Computed values

* Si2SeS3 in Cm, Se on S's site, site 2a at 0.62 0 0.32: r2SCAN+rVV10 with HSE06 band edges unpaired electron number in the q = +1 state 1, unpaired electron number in the q = 0 state 0.00
* hexagonal ZnTe in P6_3mc, neutral V_Zn center, Zn-rich chemical potentials: r2SCAN+rVV10 formation energy before geometry optimization 2.71 eV, Δμ_tot 0.0 μB